Crystal & Symmetry & Functional & Result \\
\hline
LiBa₃SrB₃N₆ & R3̄m & r2SCAN & cell volume (hexagonal axes) 696.8 Å³; number of formula units Z 3; volume per atom 16.59 Å³ \\
Hf7Ti2Hg6 & P-3c1 & r2SCAN & unit cell volume (30 atoms) 643.8 Å³ \\
Cu₉Ga₂Ge & P4/mmm & r2SCAN & volume of the conventional unit cell (Z = 1) 146.5 Å³ \\
CdBi₂O₆ & Pmn2₁ & r2SCAN & cell volume V 254.7 Å³; number of formula units Z 2 \\
RuPtCuAl3 & Pmm2 & PET-OMat-S (machine-learned potential) & volume of the conventional unit cell 99.87 Å³; number of atoms in the cell 6 \\
MgMn₄S₆ & P1̄ & r2SCAN & volume of the unit cell 197.2 Å³; number of atoms in the cell 11 \\
CdInSbTe & Pmm2 & r²SCAN+rVV10 & unit cell volume (Z = 1) 139.4 Å³ \\
Au₃Ge & P6₃/mmc & PET-OMat-S (machine-learned potential) & unit cell volume 146.0 Å³; number of atoms in the cell 8 \\
BiSbO₄ & P2/c & r2SCAN & conventional cell volume 163.0 Å³; number of atoms in the cell 12 \\
W₄Cr₃ & I4/mmm & r2SCAN & volume of the unit cell 201.0 Å³; number of atoms in the cell 14 \\
PdSi₂ & I4/mcm & HSE06 & cell volume (12 atoms) 176.8 Å³ \\
AgAl₃ & P6̄m2 & PBEsol & unit cell volume (Z = 1) 65.30 Å³ \\
Cs₃YNp₂Se₆ & C2/m & r²SCAN+rVV10 & volume of the unit cell 799.9 Å³; number of formula units Z 2; volume per atom 33.33 Å³ \\
BaCaSi & P4/nmm & r2SCAN & cell volume V (6 atoms) 202.7 Å³ \\
Ir₇Ni & C2/m & PBEsol & volume of the unit cell (16 atoms) 219.4 Å³ \\
Cs4IrS2O2 & P-1 & PBEsol & conventional cell volume 260.0 Å³; number of formula units Z 1 \\
NaSb(BO₃)₂ & R3̄ & r2SCAN & cell volume (hexagonal axes, 30 atoms) 320.4 Å³ \\
Hf₂TaNbGe₂ & Immm & PBEsol & cell volume 214.2 Å³; number of formula units Z 2 \\
LaAgZn & P6̄m2 & PET-OMat-S (machine-learned potential) & volume of the unit cell (Z = 1) 71.70 Å³; volume per atom 23.90 Å³ \\
YAgAs & P6̄m2 & PET-OMat-S (machine-learned potential) & conventional cell volume 65.24 Å³; number of formula units Z 1; volume per atom 21.75 Å³ \\
InAlP₂ & P4̄m2 & r2SCAN & volume of the conventional unit cell 91.84 Å³; number of atoms in the cell 4; volume per atom 22.96 Å³ \\
Pt5Au4 & I4/mmm & MACE-MPA-0 (machine-learned potential) & volume of the conventional unit cell (18 atoms) 299.4 Å³ \\
ZrTiBSe & P6̄m2 & LAK & unit cell volume 131.5 Å³; number of atoms in the cell 8 \\
HfSn3S8 & P2/m & PBE+D3(BJ) & unit cell volume 268.7 Å³; number of formula units Z 1 \\
Li₂HgSnSSe₃ & Cm & r2SCAN & cell volume (Z = 2) 405.1 Å³; volume per atom 25.32 Å³ \\
K₃Mn₂F₇ & I4/mmm & r²SCAN+U & unit cell volume 377.5 Å³; number of formula units Z 2 \\
Ti₃ZnGa₂ & P4/mmm & r2SCAN & conventional cell volume 92.94 Å³; number of formula units Z 1 \\
Pb₄SeS₂Te & Pmmm & PBEsol & cell volume V 227.2 Å³; number of atoms in the cell 8; volume per atom 28.40 Å³ \\
Ca2BN & Cmcm & r2SCAN & unit cell volume (16 atoms) 265.4 Å³ \\
YMn₂AlC & Cmcm & PBEsol & unit-cell volume 278.4 Å³; number of formula units Z 4 \\
Mg₄HfZrPb₂ & P4/mmm & r2SCAN & cell volume 174.9 Å³; number of formula units Z 1 \\
Sc₂WO₆ & P321 & HSE06 & cell volume V (Z = 3) 314.8 Å³; volume per atom 11.66 Å³ \\